First-principles data

We ran HSE06@PBE on a neutral aluminum-on-chlorine antisite defect in a sheet of AlCl3 (cell size N_atoms = 32) (remark: doubtful) and found that its computed maximum bandgap in the neighbourhood of the Fermi energy is 2.576 eV.

We ran GGA-PBE on Mg6Sb2SiTe [P-4m2] and found that its magnetic moment is 0.00 μB/atom.

When CoLiTe2 [R-3m] is calculated with GGA-PBEsol, the mean density of states in a window of roughly ±0.2 eV centred on EF is 0.506 states/eV per atom and the mean Fermi speed is 2.727 10⁵ m/s.

When PbFCl-type europium(III) oxychloride is calculated with r²SCANh, the magnetic moment is 2.00 μB/atom.

When the (11-20) facet of AlAs2B [R3m] (d_slab = 7.4 Å) is calculated with HSE06, the computed E_gap is 1.39 eV.

We ran r²SCAN+D4 on SiIBr [Pnma] and found that its crystallographic density Dx is 3.73 g/cm³ and its decomposition energy (negative if stable) is 37 meV/atom.

When Li3MgTaO5 [Cm] is calculated with G0W0@r²SCAN, the smallest vertical quasi-particle gap at the G₀W₀ level with an r²SCAN reference is 6.55 eV and the minimum direct gap minus fundamental gap from G0W0 on top of r2SCAN is 0.21 eV.

We ran GW (G0W0@HSE06) on RuSbTa [F-43m] and found that its computed E_gap is 1.03 eV.

We ran optB88-vdW on the (010) facet of MoW [Cmmm] (d_slab = 13.5 Å) and found that its WF is 4.50 eV.

We ran HSE06 on F6LuRb2Tl [P-1] and found that its computed E_gap is 5.92 eV.

When KBaVO4 [P-3m1] is calculated with r²SCAN, the magnetic moment is 0.00 μB/atom.

We ran EAM (force field) on hcp elemental silver [P63/mmc] (+1% biaxial strain parallel to (0001), zero out-of-plane strain) and found that its ΔE vs. the undeformed cell is 2.510 meV/atom and its ⟨σ∥⟩ (tension positive) is 2.252 GPa.

We ran r²SCAN on Na3PdSb [P213] and found that its mean atomic volume is 22.6 Å³ per atom.

We ran LDA on AlGaInN3 [P3m1] (remark: doubtful) and found that its hole effective mass (harmonic mean over directions) is 0.402 m0.

When O6P2Pd [I4122] is calculated with GGA-PBE, the magnetic moment is 0.00 μB/atom.

When a 2D form of yttrium oxychloride (YOCl) is calculated with r²SCAN, the VBM depth below vacuum is 7.56 eV.

We ran HSE06 on BiHgO3 [R3] and found that its computed E_gap is 1.60 eV.

When Cu3Au-type Pt3Sc (+4.5% strain applied along the [001] axis) is calculated with GGA-PBEsol, the mean density of states in a window of roughly ±0.2 eV centred on EF is 0.685 states/eV per atom, the mean Fermi speed is 3.803 10⁵ m/s, the intraband plasma frequency ωp (isotropic average) is 4.723 eV, the ab-plane unscreened plasma frequency is 4.757 eV, the ωp ∥ c is 4.653 eV and the orientation-averaged ρλ product is 10.34 10⁻¹⁶ Ω m².

When YScGaN3 [P3m1] (-2.25% biaxial strain in the (0001) plane) is calculated with GW (G0W0@PBE), the computed lowest direct band-gap energy E_dir is 2.396 eV.

We ran an independent-particle absorption spectrum (r²SCAN+rVV10, shifted to HSE06's gap) on Br2NbSe2 [C2/m] and found that its Δn at 589 nm is 0.353, its n at 589 nm is 2.86 and its computed energy of the absorption threshold above the fundamental gap is 0.10 eV.

When Mn3O6Tl [Cm] is calculated with r²SCAN+rVV10, the maximum on-site magnetic moment is 3.16 μ_B, the saturation magnetization is 0.00 T and the min(E_non-FM) − EFM is -43 meV per magnetic atom.

When scheelite-type silver pertechnetate [I41/a] (pressure: 3 GPa) is calculated with BLYP, the hole effective mass (harmonic mean over directions) is 2.035 m0.

We ran GGA-PBEsol on Cu2GaAlO4 [P-3m1] (remark: doubtful) and found that its hole effective mass (harmonic mean over directions) is 4.045 m0.

We ran PBE0 on thallium hexafluorogermanate (Tl2GeF6) [P-3m1] and found that its magnetic moment is 0.00 μB/atom.